formula  space group  functional  result
Nb4SiTe4  I4/mmm  r2SCAN+rVV10  unit cell volume 1154 Å³; number of formula units Z 4
cubic Lu₂Zr₂S₇  Fd3̄m, cubic  DFT (PBEsol)  unit cell volume 1963 Å³; number of atoms in the cell 88; volume per atom 22.30 Å³
hexagonal Y₂Al₃C₃N  P6̄m2, hexagonal  r2SCAN meta-GGA  unit cell volume 117.5 Å³; number of atoms in the cell 9
Lu2ScIr2Ga3  P-6m2  DFT (PBE)  unit cell volume (Z = 1) 153.4 Å³
cubic SnGe₅N₈  F4̄3m, cubic  PET-OMAD-S (machine-learned potential)  unit cell volume 588.1 Å³; number of formula units Z 4; volume per atom 10.50 Å³
cubic Kr  Fm3̄m, cubic  DFT-LDA  unit cell volume (4 atoms) 151.3 Å³
fluorite-type Al₂Cu  -  PBE+D3  unit cell volume (Z = 4) 187.0 Å³
TaPd9Zn2  P4/mmm  r2SCAN meta-GGA  unit cell volume 177.5 Å³; number of formula units Z 1
HfWGe2Si2  P4mm  DFT (PBEsol)  unit cell volume (Z = 1) 91.57 Å³
tetragonal Pd₃Ag  I4/mmm, tetragonal  r2SCAN meta-GGA  unit cell volume (8 atoms) 123.7 Å³; volume per atom 15.46 Å³
tetragonal Li₄VBr₆F  I4̄m2, tetragonal  r2SCAN+rVV10  unit cell volume (Z = 2) 599.5 Å³
tetragonal BeCu₂GeS₄  I4̄, tetragonal  r2SCAN meta-GGA  unit cell volume (16 atoms) 274.1 Å³
tetragonal Mg₂SnTe₄  I4̄2m, tetragonal  DFT (PBEsol)  unit cell volume 490.8 Å³; number of formula units Z 2
monoclinic Sb₂F₇  P2₁/m, monoclinic  r2SCAN+rVV10  unit cell volume (36 atoms) 532.1 Å³; volume per atom 14.78 Å³
monoclinic Ba₂SrMg₂As₄  C2/m, monoclinic  DFT (PBEsol)  unit cell volume (18 atoms) 497.2 Å³
ZrPtSi2  Pmn21  DFT (PBEsol)  unit cell volume (8 atoms) 123.8 Å³